Calculated properties

| formula | space group | functional | superconducting Tc for a Coulomb pseudopotential of 0.10 [K] | superconducting Tc for a Coulomb pseudopotential of 0.16 [K] |
|---|---|---|---|---|
| Ir₃Si | I4/mcm, No. 140 | r2SCAN meta-GGA | 2.2 | 0.68 |
| La₃Rh₂In₃ | C2/m, No. 12 | r2SCAN meta-GGA | 0.87 | 0.21 |
| AlB2-type TiB₂ | - | r2SCAN meta-GGA | 0.00 | 0.00 |